Mg3Cd4Se7 (R3m), with the lattice vectors of Mg3Zn4Se7
functional: r²SCAN
mean NN distance: 2.496 Å
average Cd-site bond length (4 nearest neighbors): 2.535 Å

ordered ZnS0.5Te0.5 (R3m), (10-10) biaxial strain, ε_∥ = +3%, ε_⊥ = 0
functional: r²SCAN
mean NN distance: 2.452 Å
smallest first-neighbour distance of zinc: 2.372 Å
longest Zn bond length in the first coordination shell: 2.703 Å